DFT results

r²SCAN run on Li5(O2)F3 (P-1, #2) finished: conventional cell volume = 82.70 Å³, number of formula units Z = 1, volume per atom = 8.270 Å³
r²SCAN run on K2SiP2 (Ibam, #72) finished: conventional cell volume = 543.2 Å³, number of atoms in the cell = 20
optB86b-vdW run on rhombohedral ZnIn2S4 (R3m, #160) finished: unit cell volume (hexagonal axes, 21 atoms) = 483.4 Å³, volume per atom = 23.02 Å³
r²SCAN run on TiFeNiGa (F-43m, #216) (remark: not the ground state) finished: cell volume = 199.2 Å³, number of formula units Z = 4, volume per atom = 12.45 Å³
r²SCAN run on SrBa2PbTe4 (P2/m) finished: conventional cell volume (8 atoms) = 321.0 Å³, volume per atom = 40.12 Å³
r²SCAN run on Ba2YAlO5 (P21/c) finished: cell volume V (36 atoms) = 579.2 Å³
PET-OMat-S (machine-learned potential) run on Ba2LaRu3O9 (P-3m1, #164) finished: conventional cell volume (15 atoms) = 196.1 Å³
r²SCAN run on Y6N5 (C2/m, #12) finished: volume of the conventional unit cell (Z = 2) = 357.3 Å³, volume per atom = 16.24 Å³
GGA-PBE run on AlMo3 (P4/mmm) finished: cell volume V = 62.29 Å³, number of atoms in the cell = 4
BLYP run on W5Mo (P4/mmm, #123) finished: unit-cell volume = 99.96 Å³, number of formula units Z = 1, volume per atom = 16.66 Å³
DFT-LDA run on Cu3ScIn2O6 (C2/m, #12) finished: unit cell volume (24 atoms) = 308.9 Å³, volume per atom = 12.87 Å³
PET-OMAD-S+D3(BJ) (machine-learned potential) run on Na3SbS4 (I-43m) finished: unit cell volume = 333.8 Å³, number of atoms in the cell = 16
r2SCAN+SOC run on Zr2N (I41/amd) finished: volume of the conventional unit cell = 197.0 Å³, number of formula units Z = 4
HSE run on GaAl3As4 (I-42m, #121) finished: conventional cell volume = 367.0 Å³, number of atoms in the cell = 16
PET-OMat-S (machine-learned potential) run on WTiIr2O8 (Immm, #71) finished: unit cell volume = 269.3 Å³, number of formula units Z = 2
r²SCAN run on BaCuScTeS2 (Cmcm, #63) finished: unit cell volume (24 atoms) = 610.1 Å³